{"compound": "MgCdSi2As4", "space_group": "I-4", "method": "HSE06 + SOC", "undoped Seebeck coefficient with scattering by density of states (900 K) [μV/K]": -706}
{"compound": "LaAgZnGa2", "space_group": "I-4m2", "method": "r2SCAN", "formation energy [eV/atom]": -0.53}
{"compound": "Ca₂LuSbO₆", "space_group": "R3̄", "method": "r2SCAN", "electrons per atom (filled shells, Lu 5d)": 1.3, "band centre from the valence band top (filled shells, Lu 5d) [eV]": -2.54, "electrons per atom (filled shells, Lu 4f)": 14, "band centre from the valence band top (filled shells, Lu 4f) [eV]": -1.32, "electrons per atom (filled shells, Sb 5s)": 0.7, "band centre from the valence band top (filled shells, Sb 5s) [eV]": -7.38}
{"compound": "Sr₄P₂BrCl", "space_group": "P2/m", "method": "r²SCAN+rVV10", "electron effective mass [m_e]": 0.47}
{"compound": "AsO₂", "space_group": "P1̄", "method": "r²SCAN+rVV10 shifted to the HSE06 gap", "onset of direct absorption at 1 per μm [eV]": 4.94, "theoretical onset above band gap [eV]": 0.25, "onset of direct absorption at 10 per μm [eV]": 5.06, "direct absorption at 589 nm [per μm]": 0.00, "efficiency of an ideal solar cell 0.5 μm thick by direct absorption [%]": 0.0}
{"compound": "Sc2ZrN3", "space_group": "Immm", "method": "anisotropic Eliashberg theory in r²SCAN", "superconducting temperature by anisotropic Eliashberg theory in r2SCAN, with any correction for spin-orbit coupling [K]": 0.5}
{"compound": "ordered Cs₀.₂₅K₀.₇₅Cl", "space_group": "Cmmm", "system": "(010) plane strained biaxially by +1.5%", "method": "PBEsol", "energy relative to the unstrained cell [meV/atom]": 1.888, "mean in-plane stress, positive in tension [GPa]": 0.580}
{"compound": "CoPd₃O₆", "space_group": "Cmmm", "method": "HSE06", "theoretical least direct gap [eV]": 1.29}
{"compound": "Ni₂ScAsO₆", "space_group": "R3", "method": "r²SCAN+U and HSE06", "remark": "signs depend on the cell's orientation", "piezoelectric strain coefficient (d11) [pC/N]": -1.1, "piezoelectric strain coefficient (d14) [pC/N]": 0.4, "piezoelectric strain coefficient (d15) [pC/N]": 5.6, "piezoelectric strain coefficient (d22) [pC/N]": 1.4, "piezoelectric strain coefficient (d31) [pC/N]": 0.3, "piezoelectric strain coefficient (d33) [pC/N]": 1.1}
{"compound": "BaAl4O7", "space_group": "Pnma", "system": "Si on Al's site, site 8d at 0.09 0.63 0.29", "method": "DD-RSH-CAM", "transition level above valence band (+1/-1) [eV]": 7.86, "transition level below conduction band (+1/-1) [eV]": 0.49}
{"compound": "HfZr₂Sb₂", "space_group": "P4/mbm", "method": "r2SCAN", "quadrupole coupling size (Zr) [MHz]": 15.3, "highest NQR line (Zr) [MHz]": 4.14, "field gradient Vzz (Sb) [×10²¹ V/m²]": 6.27, "field gradient's asymmetry (Sb)": 0.31, "quadrupole coupling size (Sb) [MHz]": 82.4, "highest NQR line (Sb) [MHz]": 24.3}
{"compound": "Tl₂MgRh₃F₁₂", "space_group": "R3̄m", "method": "r2SCAN", "mean Bader charge (Tl) [e]": 0.91, "mean Bader charge (Mg) [e]": 1.80, "mean Bader charge (Rh) [e]": 1.56, "mean Bader charge (F) [e]": -0.69}